Calculated properties

Crystal & Space group & Theory & 450 nm reflectance [%] & 550 nm reflectance [%] & 633 nm reflectance [%] & 650 nm reflectance [%] \\
\hline
La$_{3}$Rh$_{2}$Ga$_{3}$ & C2/m & r²SCAN & 49 & 54 & 57 & 58 \\
YRu$_{4}$P$_{3}$ & P4/mmm & r²SCAN & 48 & 46 & 42 & 42 \\
LaYAl$_{2}$ & Amm2 & r²SCAN & 51 & 48 & 49 & 49 \\
Mg$_{5}$Zn$_{2}$Ga$_{5}$ & C2/m & r²SCAN & 78 & 78 & 74 & 74 \\
Ti$_{2}$Ni$_{2}$Ga & P4$_{2}$/mnm & r²SCAN & 56 & 59 & 62 & 62 \\
CaIrSn & Pnma & r²SCAN & 42 & 58 & 60 & 59 \\
Ti$_{4}$Sn$_{2}$C & I4/mmm & r²SCAN & 48 & 44 & 45 & 45 \\
ScNiIn$_{2}$ & Cmcm & r²SCAN & 46 & 49 & 52 & 52 \\
La$_{6}$NiSn$_{2}$ & Fm$\bar{3}$m & r²SCAN & 50 & 46 & 55 & 55 \\
La$_{6}$CoRu$_{2}$Au & R3 & r²SCAN & 55 & 55 & 57 & 57 \\
VCrRhPt & I$\bar{4}$m2 & r²SCAN & 65 & 60 & 59 & 59 \\
Fr$_{3}$Sb & P6$_{3}$/mmc & r²SCAN+rVV10 & 33 & 33 & 27 & 28 \\